r2SCAN+rVV10 predicts that HfCuBi<sub>2</sub>S<sub>5</sub> (space group Cmc2<sub>1</sub>, No. 36) has a mean Bader charge on bismuth atoms of 1.18 e, a mean Bader charge on copper atoms of 0.49 e, a mean Bader charge on hafnium atoms of 2.17 e and a mean Bader charge on sulfur atoms of -1.00 e.
HSE gives the (001) surface of VSrF<sub>5</sub> (space group P2<sub>1</sub>/c, No. 14) (outermost layer F, subsurface F and F, from the bulk band edges) a surface ionization potential (IP) of 7.02 eV.
r²SCAN gives Zn<sub>4</sub>Hf (space group Imma, No. 74) a resistivity × MFP, worst axis of 17.1 ×10⁻¹⁶ Ω m².
r²SCAN gives substitutional bromine on the oxygen site (site 3 of 4) in VNbO<sub>5</sub> (space group Pnma, No. 62) (sublattice concentration 1/20) a substitution energy of 2.71 eV.